Simulation summary

Compound; Symmetry; Functional; Result
Mg5In2Al; I4/mmm, tetragonal; r2SCAN; product of resistivity and electron mean free path along the least favourable axis 10.8 ×10⁻¹⁶ Ω m²
SrAu6Ge2; C2/m, monoclinic; r2SCAN; product of resistivity and electron mean free path along the least favourable axis 21.9 ×10⁻¹⁶ Ω m²
SrIr3Cu2; P6/mmm, hexagonal; r2SCAN; product of resistivity and electron mean free path along the least favourable axis 38.5 ×10⁻¹⁶ Ω m²
HfZrCo4B4; P4/mmm; r2SCAN; product of resistivity and electron mean free path along the least favourable axis 12.9 ×10⁻¹⁶ Ω m²
La4AgN2; Cmcm, orthorhombic; r2SCAN; "product of resistivity and electron mean free path along the least favourable axis 42.4 ×10⁻¹⁶ Ω m²; spin polarization of the current 8 %"
Hf2Cu5Zn5; Pmmm, orthorhombic; r2SCAN; product of resistivity and electron mean free path along the least favourable axis 25.0 ×10⁻¹⁶ Ω m²
Ca2MnGa3; Cmcm, orthorhombic; r2SCAN; product of resistivity and electron mean free path along the least favourable axis 152 ×10⁻¹⁶ Ω m²
MnFe3; Imm2, orthorhombic; r2SCAN; "product of resistivity and electron mean free path along the least favourable axis 11.2 ×10⁻¹⁶ Ω m²; spin polarization of the current 69 %"
LaCu4P3; P4/mmm, tetragonal; r2SCAN; product of resistivity and electron mean free path along the least favourable axis 16.5 ×10⁻¹⁶ Ω m²
Ca2HfRuO6; P2_1/c, monoclinic; r2SCAN; "product of resistivity and electron mean free path along the least favourable axis 469 ×10⁻¹⁶ Ω m²; spin polarization of the current -100 %"
Ti4GaSi; P4/mcc; r2SCAN; product of resistivity and electron mean free path along the least favourable axis 21.8 ×10⁻¹⁶ Ω m²
ZrCu2; I4/mmm, tetragonal; r2SCAN; product of resistivity and electron mean free path along the least favourable axis 67.2 ×10⁻¹⁶ Ω m²
YMn9Fe3; C2/m, monoclinic; r2SCAN; "product of resistivity and electron mean free path along the least favourable axis 28.9 ×10⁻¹⁶ Ω m²; spin polarization of the current 17 %"
Hf5Ga; Cmmm; r2SCAN; product of resistivity and electron mean free path along the least favourable axis 17.3 ×10⁻¹⁶ Ω m²
La4IrAsSe2; P2/m, monoclinic; r2SCAN+rVV10; product of resistivity and electron mean free path along the least favourable axis 36.8 ×10⁻¹⁶ Ω m²
AlHf4N2S; P-6m2, hexagonal; r2SCAN; product of resistivity and electron mean free path along the least favourable axis 32.2 ×10⁻¹⁶ Ω m²
SrCaZn2; P4/mmm, tetragonal; r2SCAN; product of resistivity and electron mean free path along the least favourable axis 13.2 ×10⁻¹⁶ Ω m²
Sr6RhAg2; P21/c; r2SCAN; product of resistivity and electron mean free path along the least favourable axis 66.2 ×10⁻¹⁶ Ω m²
Fe3Co2Ir3; Pmmm, orthorhombic; r2SCAN; "product of resistivity and electron mean free path along the least favourable axis 13.1 ×10⁻¹⁶ Ω m²; spin polarization of the current 38 %"
TiNb5Sb2; P-4m2, tetragonal; r2SCAN; product of resistivity and electron mean free path along the least favourable axis 17.9 ×10⁻¹⁶ Ω m²
Fe2NiRh; I4/mmm, tetragonal; r2SCAN; "product of resistivity and electron mean free path along the least favourable axis 8.27 ×10⁻¹⁶ Ω m²; spin polarization of the current 46 %"
SrPdN; P4_2/mmc, tetragonal; r2SCAN; product of resistivity and electron mean free path along the least favourable axis 761 ×10⁻¹⁶ Ω m²
WCrIr6; P-6m2; r2SCAN; "product of resistivity and electron mean free path along the least favourable axis 11.8 ×10⁻¹⁶ Ω m²; spin polarization of the current 18 %"
AcMgTlH; P4/nmm, tetragonal; r2SCAN; product of resistivity and electron mean free path along the least favourable axis 31.9 ×10⁻¹⁶ Ω m²